Computed values

crystal & space group & system & method & electron work function [eV] \\
\hline
NiO2F & C222_1 & (110) surface, 4.0 Å thick layer & r2SCAN+SOC & 5.88 \\
VRh5 & - & (010) film, about 11 Å thick & HSE06 & 4.61 \\
TlPb3Se4 & Cmmm & (130) surface & r2SCAN+rVV10 & 4.62 \\
AuSn2 & C2/c & (001) surface, 8.6 Å thick layer & vdW-DF2 & 4.70 \\
Bi2In2S5 & P-3m1 & (0001) surface & r2SCAN+rVV10 & 4.93 \\
Ge3N4 & P31c & (10-10) surface, ending in Ge over Ge and 2 N & r2SCAN & 5.70 \\
MoCr8 & - & slab model of the (101) surface, ~8 Å slab cut parallel to {310} of the cubic parent structure, with V occupying the outermost Cr sites & HISS & 3.81 \\
CaAu5 & F-43m & (100) surface, 2 Au termination above Ca & r2SCAN & 4.56 \\
HfW3C4 & C2/m & (010) surface, 7.8 Å film & HSE06 & 4.09 \\
Cr5Se8 & C2/m & (20-1) surface, 3 Se termination above Se & r2SCAN & 6.13 \\
Sc3Mo4 & R-3m & (01-15) surface & r2SCAN & 3.67 \\
Co2Si & I4/mcm & (111) surface & r2SCAN & 4.60 \\
tetragonal Mo2B & - & (101) surface, Mo termination above B & r2SCAN & 4.02 \\
L10 PtZn & - & (102) surface & r2SCAN & 4.58 \\
Zr5AlPb3 & P6_3/mcm & (10-11) surface, half a layer of Pb termination above Zr2Al & r2SCAN & 3.80 \\
L12 FePd3 & - & (111) surface & r2SCAN & 4.92 \\
Pt2Al & Pnma & (100) surface, 10.8 Å thick layer & mBEEF & 4.86 \\
CrCo3 & - & slab model of the (0001) surface, ~8 Å thick, outermost Co replaced by Ir & PBEsol & 5.46 \\
TaV3Ru6 & P21/m & (31-1) surface & r2SCAN & 4.78 \\
La2AlO4 & I4/mmm & (112) surface & r2SCAN & 2.33 \\
Sc3PTe & P2_1/m & (010) surface, 5.8 Å thick layer & r2SCAN+SOC & 3.26 \\
LuScO2 & R-3m & (11-20) surface, 3.5 Å thick layer & PBEsol & 2.68 \\
Tl-1201 (TlSr2CuO5) & P4/mmm & (111) surface & r2SCAN & 4.20 \\
InZr3N2 & P6_3/mmc & (0001) surface, Zr termination above N, Zr and N & r2SCAN & 4.46 \\
La3Ru4Sn13 & Pm-3n & (100) surface, ending in half a plane of Sn over 2 Sn and LaRu4 & r2SCAN & 4.31 \\
L21 Co2HfAl & - & (111) surface, half a layer of Co termination above Al & r2SCAN & 4.10 \\
PrFe4Sb12 & Im-3 & (111) surface, ending in half a plane of Fe over 3 Sb & r2SCAN & 4.28 \\
Sc8Te3 & C2/m & (20-1) surface, Te termination above Sc (out of ScTe) and Te & r2SCAN & 3.73 \\
Ti5O9 & P-1 & (121) surface, ending in half a plane of O over half a plane of O and O & r2SCAN & 4.40 \\
BaCaPt & P4/nmm & (100) surface, 4.7 Å thick layer & PBEsol & 2.32 \\
Ba3Sn5 & Cmcm & (110) surface, Sn termination above Ba & r2SCAN & 2.90 \\
Au4Cu2Zn3 & C2/m & (001) surface, 5.9 Å film & PBEsol & 4.76 \\